DFT results

trigonal ordered ZnS0.25Te0.75 (P3m1) | PET-OMat-S (machine-learned potential) | heat of formation: -0.51 eV per atom
CuPt-ordered Ga0.5Al0.5As (R3m) | HSE06 | heat of formation: -0.53 eV per atom
rhombohedral Cd7Se6Te (R3m) | vdW-DF (remark: doubtful: it includes the strain energy of another functional's geometry) | heat of formation: -0.59 eV per atom
tetragonal Ba2CrNbS4O2 (I4/mmm) | MS1 (remark: not the ground state) | heat of formation: -1.89 eV per atom
rhombohedral Ag2TaNbO6 (R3) | GGA-PBEsol | heat of formation: -1.95 eV per atom
monoclinic Na2Ta3S8 (C2/m) | r²SCAN | heat of formation: -1.20 eV per atom
hexagonal Mg3Y3RhSi2 (P-62m) | r²SCAN | heat of formation: -0.70 eV per atom
β-Ti3Au (Pm-3n) | PET-MAD-S 1.6 (machine-learned potential) | heat of formation: -0.39 eV per atom
tetragonal GaHfSe (P4/nmm) | r²SCAN | heat of formation: -0.96 eV per atom
TiPdZn6 (Amm2) | r²SCAN | heat of formation: -0.23 eV per atom
V2S (P4/nmm) | r2SCAN+rVV10 | heat of formation: -0.74 eV per atom
Ti2MnIr2PdSn2 (P-4m2) | LDA (remark: doubtful: it includes the strain energy of another functional's geometry) | heat of formation: -0.49 eV per atom